## NOBF₄ (P2₁2₁2₁), element: O
BSE on r2SCAN results
energy of the first O K-edge peak below the conduction band minimum (BSE): 7.6 eV
linear dichroism in O K-edge XAS: 9.61 Mb